Computed values

ordered Ga0.75Al0.25N (No. 8), electron transport
functional: r²SCAN+SOC
Seebeck coefficient S at T = 600 K and doping concentration 1e+18 cm⁻³: -391 μV/K
Seebeck coefficient S at T = 600 K and doping concentration 1e+19 cm⁻³: -202 μV/K
Seebeck coefficient S at T = 600 K and doping concentration 1e+20 cm⁻³: -66 μV/K

CaIrSiO6 (No. 163)
functional: r²SCAN and HSE06
maximum polar LO phonon wavenumber: 765 cm^-1

PdPt5Bi (No. 123)
functional: DFT-r2SCAN
reflectance at a wavelength of 450 nm: 62 %
reflectance at a wavelength of 550 nm: 69 %
reflectance at a wavelength of 633 nm: 70 %
reflectance at a wavelength of 650 nm: 70 %

Na3LiP2O7 (No. 20)
functional: DFT-r2SCAN
elastic tensor component C11: 108 GPa
elastic tensor component C12: 37.8 GPa
elastic tensor component C13: 34.5 GPa
elastic tensor component C22: 87.1 GPa
elastic tensor component C23: 21.7 GPa
elastic tensor component C33: 104 GPa

TiRuRhIr (Pmmm)
functional: DFT-r2SCAN
electronic DOS at the Fermi energy: 1.04 per eV per atom

ScPd9Cu2 (No. 123)
functional: DFT-r2SCAN
L*: 81
a* (CIELAB colour): 3
CIELAB b*: 0.00
colour coordinate C* (CIELAB): 3

ScHfGa4 (No. 71)
functional: DFT-r2SCAN
N_3d(EF) of Sc in states/(eV·Sc atom): 0.49
N_5d(EF) of Hf in states/(eV·Hf atom): 0.44
N_4s(EF) of Ga in states/(eV·Ga atom): 0.038
N_4p(EF) of Ga in states/(eV·Ga atom): 0.12

IrAsS (Pca21), at 300 K
functional: DFT-r2SCAN
a-axis phonon thermal conductivity κph: 35 W m⁻¹ K⁻¹
κ_lat (b axis): 33 W m⁻¹ K⁻¹
lattice thermal conductivity along the c axis: 36 W m⁻¹ K⁻¹

Na2Cu2ZrS4 (No. 12)
functional: DFT-r2SCAN
B/G ratio: 2.36
vl: 4.64 km/s
transverse speed of sound: 2.42 km/s
average elastic wave velocity vm: 2.70 km/s
Debye temperature: 304 K
theoretical minimum κL: 0.75 W m⁻¹ K⁻¹

Rb2WMoN4 (No. 82)
functional: DFT-r2SCAN
net magnetization: 0.06 μB per atom

Ti2Bi (No. 139), +3% biaxial strain parallel to (100)
functional: TPSS
DOS near EF (about ±0.2 eV): 1.260 states/eV per atom

Cu2HgGeSeS3 (Cm)
functional: DFT-r2SCAN
elastic tensor component C11: 127 GPa
elastic tensor component C12: 38.0 GPa
elastic tensor component C13: 60.4 GPa
elastic tensor component C22: 117 GPa
elastic tensor component C23: 61.7 GPa
elastic tensor component C33: 91.4 GPa

indium disilicate (010) [C2/m] deposited on barium triselenide (100) [P-421m]
functional: r²SCAN+rVV10
work of separation W_sep: 0.899 J/m^2
minimum atom–atom distance between film and substrate: 2.49 Å
interface dipole barrier: -0.945 eV

Si3As4 (No. 215)
functional: DFT-r2SCAN
Si-projected ⟨ωph⟩: 323 cm^-1
As-projected ⟨ωph⟩: 166 cm^-1

bismuth oxyiodide/tellurium dioxide vdW heterojunction
functional: r²SCAN+rVV10 with HSE06 band edges
remark: this method failed a lab check: barrier for holes
VBO (TeO2 relative to BiOI): 0.192 eV

melt-quenched amorphous Zn0.52Ge0.28W0.2O1.68
functional: r²SCAN+rVV10
remark: a learned potential made the glass
harmonic vibrational heat capacity per unit mass at 500 K: 0.499 J/g·K
harmonic vibrational heat capacity per unit mass at 600 K: 0.517 J/g·K

Na2SrZrCl8 (No. 10)
functional: r²SCAN+rVV10
energy separation between the two highest valence bands: 0.05 eV

FePt4 (I4/m)
functional: DFT-r2SCAN
N(EF) including spin-orbit coupling: 1.05 per eV per atom
cohesive energy including spin-orbit coupling: 5.22 eV per atom

SrNi6Al12 (No. 166)
functional: DFT-r2SCAN
mean Sr Bader volume: 19.4 Å3
mean Ni Bader volume: 26.0 Å3
mean Al Bader volume: 9.6 Å3

Au(001) on SnO2(101) (rutile structure)
functional: r²SCAN+rVV10
remark: this method failed a lab check: a work of adhesion's change between two substrates
work of separation W_sep: 1.22 J/m^2
work of adhesion (limited to the metal's work of cohesion): 1.22 J/m^2
contact angle θ: 97 °

NaTl3Be2Cl8 (P-3m1)
functional: r²SCAN+rVV10
dNN(Be–Cl): 1.97 Å
dNN(Na–Cl): 2.68 Å
dNN(Tl–Cl): 2.99 Å

ScCo on GaSb(001)
functional: DFT-r2SCAN
interfacial energy per unit area (γ_int): 0.24 J/m^2

Ca2TiIr4Ge3 (No. 115)
functional: DFT-r2SCAN
N_3d(EF) of Ca in states/(eV·Ca atom): 0.30
N_3d(EF) of Ti in states/(eV·Ti atom): 0.80
N_5d(EF) of Ir in states/(eV·Ir atom): 0.32
N_4s(EF) of Ge in states/(eV·Ge atom): 0.050
N_4p(EF) of Ge in states/(eV·Ge atom): 0.28

CaO (F-43m)
functional: DFT-r2SCAN
calculated electronic band gap: 3.70 eV
observed: CaO (Fm-3m): band gap = 6.9 eV (direct, from optical data)

Nb4WGe3 (I4/mcm)
functional: DFT-r2SCAN
Vzz at the Nb nucleus: -2.01 ×10²¹ V/m²
EFG asymmetry parameter η at the Nb site: 0.20
Nb NQCC (absolute value): 15.6 MHz
highest Nb NQR frequency: 2.58 MHz
Vzz at the W nucleus: -22.6 ×10²¹ V/m²
EFG asymmetry parameter η at the W site: 0.00

ZnSb (No. 44), 121Sb Mössbauer effect
functional: r²SCAN+rVV10
Sb isomer shift δ (vs. InSb): -0.24 mm/s
quadrupole coupling eQV_zz at the Sb site: -14.59 mm/s
Vzz at the Sb nucleus: 33.3 ×10²¹ V/m²
EFG asymmetry parameter η at the Sb site: 0.10

Li2Zn3Ge3O4N4 (No. 17), temperature: 300
functional: DFT-r2SCAN
κL (avg., isotopically pure, 300 K, r2SCAN-BTE): 22.67 W m⁻¹ K⁻¹
four-phonon contribution to the total scattering rate of heat-carrying phonons at 300 K (BTE, r2SCAN): 3.6 %
phonon mean free path at 50% cumulative lattice thermal conductivity at 300 K (BTE, r2SCAN): 134.7 nm

(110)-oriented FeCoNi4 surface (No. 25), thickness t = 4.0 Å
functional: SOGGA
net magnetization: 1.26 μB per atom

F-43m TiPtGe(110) on F-43m SiC(110)
functional: r²SCAN+rVV10
work of separation W_sep: 3.27 J/m^2
minimum atom–atom distance between film and substrate: 2.06 Å
interface dipole barrier: -0.67 eV

ZnC4N2H4I2 (No. 11)
functional: r²SCAN+rVV10
H 1s orbital occupancy per atom: 0.6
band center ε_1s − E_VBM of occupied H states: -6.51 eV
I 5p orbital occupancy per atom: 5.6
band center ε_5p − E_VBM of occupied I states: -0.85 eV

TiPtSn(110) [F-43m] on a SrBi2O4(100) [C2/m] substrate
functional: r²SCAN+rVV10 with HSE06 band edges
VBO (TiPtSn relative to SrBi2O4): 2.74 eV
CBO (TiPtSn relative to SrBi2O4): 0.417 eV

MgNbB4 (Immm)
functional: DFT-r2SCAN
mean ε2 over 800–2500 nm (interband only, no Drude term): 15